{"compound": "Ga6NP3As2", "space_group": "Pm", "method": "GGA-PBEsol", "cell volume V [Å³]": 230.5, "number of atoms in the cell": 12, "volume per atom [Å³]": 19.21}